Computed values

Within DFT (PBEsol), the (10-11) face of As2 Co1 O6 (P-31m) (12.1 Å film) (remark: not the ground state) is found to have a total magnetic moment per atom of 0.33 μB per atom.
aluminum antimonide (AlSb) (Pnnm) was studied in r2SCAN+rVV10, where its total magnetic moment per atom equals 0.00 μB per atom.
L12 TiIr3 was studied in the Boltzmann equation for a metal (r2SCAN, scaled by Ziman's formula, with PBEsol's spin-orbit correction), where its phonon-limited electrical resistivity at 77 K from the Ziman formula equals 2.09 uOhm cm.
C18H12Cl3OP (P-1) was studied in r2SCAN+rVV10, where its me* equals 7.10 m0.
Br2 Cl1 K3 (Cmcm) was studied in DFT (PBEsol), where its lowest optical phonon frequency at Γ (imaginary shown as negative) equals 60.45 cm^-1, its average high-frequency dielectric constant equals 2.543 and its directionally averaged long-wavelength refractive index equals 1.595.
Within AM05, Ac1 Al1 O4 Sr1 (I4mm) is found to have an orientationally averaged effective hole mass (harmonic average) of 1.792 m0.
Within r2SCAN+SOC, Sr2CaMoO6 (Pmmn) is found to have a VB spin splitting of 0.00 meV, a valence-band spin-splitting coefficient α of 0.00 eV Å, a conduction-band spin splitting of 0.00 meV and a CB spin-splitting coefficient α of 0.00 eV Å.
Ir3Te4Se2 (C2/m) was studied in r2SCAN meta-GGA, where its G-modulus equals 56.9 GPa, its elastic modulus (E) equals 144 GPa, its lateral contraction ratio ν equals 0.27, its density ρ equals 10.2 g/cm³, its bulk modulus B equals 97.8 GPa and its universal elastic anisotropy index equals 0.47.
Within r2SCAN+SOC, Ga2TiF6 (C2/m) is found to have a VB spin splitting of 0.00 meV, a valence-band spin-splitting coefficient α of 0.00 eV Å, a conduction-band spin splitting of 0.00 meV and a CB spin-splitting coefficient α of 0.00 eV Å.
Within r2SCAN meta-GGA, SrAcON (P4/mmm) is found to have a DOS effective mass md* of the conduction band of 0.49 m0, an effective density of states in the conduction band at 300 K of 8.6e+18 per cm³, a CB1–CB2 separation of 1.46 eV, a hole mass of 0.59 m0, a hole density-of-states effective mass of 1.4 m0 and an effective valence band density of states (300 K) of 4e+19 per cm³.
Within r2SCAN meta-GGA, Al1 In1 Mn1 S4 (I-4) is found to have an average QTAIM charge of Mn of 1.23 e, an average QTAIM charge of In of 1.35 e, an average QTAIM charge of Al of 2.34 e and an average QTAIM charge of S of -1.23 e.
Within r2SCAN+rVV10, potassium hexabromoosmate (K2OsBr6) (I4/mmm) is found to have a total magnetic moment per atom of 0.00 μB per atom.
A C substitutional on O in Ag1 Na3 O2 (Ibam) (in the growth that favours it most) was studied in r2SCAN with HSE06 band edges, where its formation energy (charge +3, Fermi level at VBM) equals 8.80 eV, its formation energy (charge +2, Fermi level at VBM) equals 8.70 eV, its formation energy (charge +1, Fermi level at VBM) equals 8.04 eV, its formation energy (charge 0, Fermi level at VBM) equals 9.06 eV, its formation energy (charge -1, Fermi level at VBM) equals 11.04 eV and its formation energy (charge -2, Fermi level at VBM) equals 14.04 eV.
Al1 In1 S4 Zn1 (I-4) was studied in r2SCAN meta-GGA (remark: signs depend on the cell's orientation), where its r41 equals -2.33 pm/V, its r63 equals -2.05 pm/V, its r51 equals -0.28 pm/V and its r13 equals -0.20 pm/V.
O10 P2 Sn5 (P-1) was studied in r2SCAN meta-GGA, where its minimum phosphorus–oxygen bond distance d_min equals 1.53 Å and its minimum tin–oxygen bond distance d_min equals 2.08 Å.
Within HSE06 hybrid DFT, Mg6 S2 Se1 Te3 (P31m) (+1% biaxial strain in the (0001) plane) is found to have a unit-cell parameter a of 7.559 Å, a c lattice constant of 6.962 Å, a density ρ of 3.238 g/cm³, a mean distance to the closest neighbouring atom of 2.564 Å, a minimum first-shell coordination distance d_min of Te of 2.735 Å and a distance from Te to its farthest first-shell neighbor of 2.808 Å.